DFT results

MgVF5 (space group C2/c)
functional: a study of an altermagnet's splitting in HSE06 (with r2SCAN+U's k-mesh correction)
remark: from a coarse k-mesh
average altermagnetic spin splitting (HSE06): 0.008 eV